First-principles data

Au4Ag2La (I4/mmm) / DFT-r2SCAN / energy above hull 12 meV/atom / cohesive energy 3.81 eV/atom / states at Fermi level 0.51 per eV per atom / unenhanced Sommerfeld coefficient 8.40 mJ/(mol K²) / density 13.41 g/cm³ / formation energy with spin-orbit coupling -0.473 eV/atom
PbGe53 (F-43m), element: Pb / r2SCAN, harmonic / zero-point energy by r2SCAN 34.9 meV per atom / vibrational entropy at 298 K by r2SCAN 1723 J/(mol K) / mean frequency of Pb's vibrations by r2SCAN 98 cm⁻¹ / mean force constant of Pb by r2SCAN 180 N/m / root-mean-square displacement of Pb along one axis at 0 K by r2SCAN 0.0356 Å / root-mean-square displacement of Pb along one axis at 298 K by r2SCAN 0.104 Å
Zr2Ti4N3S3 (C2/c) / DFT-r2SCAN / energy above hull 113 meV/atom / cohesive energy 6.20 eV/atom / states at Fermi level 0.44 per eV per atom / unenhanced Sommerfeld coefficient 12.4 mJ/(mol K²) / density 5.38 g/cm³
CoMoGe (Pnma), under 6 GPa pressure / PBEsol+DMFT / electronic heat capacity coefficient γ 7.503 mJ/(mol K²)